Li3B7O12 (P-1, No. 2)
functional: DFT-r2SCAN
me* (6° from c*): 0.60 m0
electron effective mass m* along a direction tilted 40° from the reciprocal axis a*: 0.82 m0
me* at 35° from b: 0.89 m0

Ca2SnO4 (Pccn, No. 56)
functional: DFT-r2SCAN
electron m* (∥ a): 0.38 m0
electron effective mass along the b axis: 0.40 m0
me*[001]: 0.56 m0